First-principles data

| Formula | Symmetry | System | Theory | Lattice constant a [Å] | Lattice constant b [Å] | Lattice constant c [Å] | Mean distance from the doped site to its 4 nearest neighbours [Å] | Change in volume per atom [%] |
|---|---|---|---|---|---|---|---|---|
| orthorhombic Ca2CuO3 | Immm, no. 71 | In on the Cu site, substitution level 1/5 | r2SCAN | 3.236 | 3.856 | 12.32 | 2.047 | 3.361 |